DFT results

With r²SCAN, we obtain for TaCoB2 (Pnma, No. 62) an electric field gradient (EFG) Vzz at tantalum nuclei of 7.09 ×10²¹ V/m², an asymmetry parameter η of the Ta EFG tensor of 0.43, an unsigned quadrupole coupling constant (QCC) of Ta of 544 MHz, a highest Ta NQR frequency of 114 MHz, an electric field gradient (EFG) Vzz at cobalt nuclei of -2.28 ×10²¹ V/m² and an asymmetry parameter η of the Co EFG tensor of 0.46.

Calculations on Sc3CuAl3Ge2 (P-62m, No. 189) with r²SCAN yield an electric field gradient (EFG) Vzz at germanium nuclei of -7.03 ×10²¹ V/m², an asymmetry parameter η of the Ge EFG tensor of 0.00, an unsigned quadrupole coupling constant (QCC) of Ge of 33.3 MHz and a highest Ge NQR frequency of 5.55 MHz.

Calculations on Zr4Ru2Rh (R-3m) with r²SCAN yield an electric field gradient (EFG) Vzz at ruthenium nuclei of -0.58 ×10²¹ V/m², an asymmetry parameter η of the Ru EFG tensor of 0.00, an unsigned quadrupole coupling constant (QCC) of Ru of 6.45 MHz, a highest Ru NQR frequency of 1.93 MHz, an electric field gradient (EFG) Vzz at rhodium nuclei of -1.93 ×10²¹ V/m² and an asymmetry parameter η of the Rh EFG tensor of 0.00.

Calculations on Ca3Ag2Ge4 (C2/m) with r²SCAN yield an electric field gradient (EFG) Vzz at silver nuclei of 13.0 ×10²¹ V/m² and an asymmetry parameter η of the Ag EFG tensor of 0.35.

Calculations on K2AgInF6 (R-3, No. 148) with r²SCAN yield an electric field gradient (EFG) Vzz at indium nuclei of 0.54 ×10²¹ V/m², an asymmetry parameter η of the In EFG tensor of 0.00, an unsigned quadrupole coupling constant (QCC) of In of 10.1 MHz, a highest In NQR frequency of 1.68 MHz, an electric field gradient (EFG) Vzz at fluorine nuclei of 8.28 ×10²¹ V/m² and an asymmetry parameter η of the F EFG tensor of 0.03.

Calculations on C2H2Cl2Cu2N3 (Pnna) with r2SCAN+rVV10 yield an electric field gradient (EFG) Vzz at carbon nuclei of -2.12 ×10²¹ V/m², an asymmetry parameter η of the C EFG tensor of 0.41, an electric field gradient (EFG) Vzz at hydrogen nuclei of 2.90 ×10²¹ V/m², an asymmetry parameter η of the H EFG tensor of 0.09, an unsigned quadrupole coupling constant (QCC) of H of 0.201 MHz and a highest H NQR frequency of 0.155 MHz.

Calculations on FeCoAs4 (P2/m, No. 10) with r²SCAN yield an electric field gradient (EFG) Vzz at iron nuclei of 5.73 ×10²¹ V/m², an asymmetry parameter η of the Fe EFG tensor of 0.82, an electric field gradient (EFG) Vzz at cobalt nuclei of 8.10 ×10²¹ V/m², an asymmetry parameter η of the Co EFG tensor of 0.91, an unsigned quadrupole coupling constant (QCC) of Co of 82.2 MHz and a highest Co NQR frequency of 16.0 MHz.

Calculations on KAuZrTe3 (P21/m, No. 11) with r2SCAN+rVV10 yield an electric field gradient (EFG) Vzz at potassium nuclei of 0.66 ×10²¹ V/m², an asymmetry parameter η of the K EFG tensor of 0.62, an unsigned quadrupole coupling constant (QCC) of K of 0.968 MHz, a highest K NQR frequency of 0.514 MHz, an electric field gradient (EFG) Vzz at zirconium nuclei of -4.65 ×10²¹ V/m² and an asymmetry parameter η of the Zr EFG tensor of 0.19.

Calculations on Rb2KAl3F12 (R-3m, No. 166) with r²SCAN yield an electric field gradient (EFG) Vzz at rubidium nuclei of -3.19 ×10²¹ V/m², an asymmetry parameter η of the Rb EFG tensor of 0.00, an unsigned quadrupole coupling constant (QCC) of Rb of 10.3 MHz, a highest Rb NQR frequency of 5.15 MHz, an electric field gradient (EFG) Vzz at potassium nuclei of 1.95 ×10²¹ V/m² and an asymmetry parameter η of the K EFG tensor of 0.00.

Calculations on ScRhPtGa (I-4m2, No. 119) with r²SCAN yield an electric field gradient (EFG) Vzz at gallium nuclei of -0.37 ×10²¹ V/m², an asymmetry parameter η of the Ga EFG tensor of 0.00, an unsigned quadrupole coupling constant (QCC) of Ga of 1.54 MHz and a highest Ga NQR frequency of 0.770 MHz.

Calculations on ScAlTeO6 (P-31c) with r²SCAN yield an electric field gradient (EFG) Vzz at scandium nuclei of -0.85 ×10²¹ V/m², an asymmetry parameter η of the Sc EFG tensor of 0.00, an unsigned quadrupole coupling constant (QCC) of Sc of 4.51 MHz, a highest Sc NQR frequency of 0.966 MHz, an electric field gradient (EFG) Vzz at aluminum nuclei of 0.53 ×10²¹ V/m² and an asymmetry parameter η of the Al EFG tensor of 0.00.

With r²SCAN, we obtain for TiRh4Zn2Si (P4/mmm, No. 123) an electric field gradient (EFG) Vzz at silicon nuclei of -0.21 ×10²¹ V/m² and an asymmetry parameter η of the Si EFG tensor of 0.00.